First-principles data

| Crystal | Space group | Case | Theory | Remark | Result |
|---|---|---|---|---|---|
| TbCoO3 | Pnma, orthorhombic | - | r2SCAN+U | 4f levels left out | energy above the convex hull 0.0 meV/atom; mass density 8.57 g/cm³ |
| C4H6Se4 | P21/c, monoclinic | - | mTASK | - | electronic density of states near the Fermi level (within about 0.4 eV) 0.141 states/eV per atom |
| VTe4 | P4/mcc, tetragonal | - | r2SCAN+rVV10 | - | bulk modulus B 36 GPa |
| SmScGe | I4/mmm, tetragonal | (1 0 0) surface, 8.6 Å slab | PBEsol | - | WF 2.95 eV |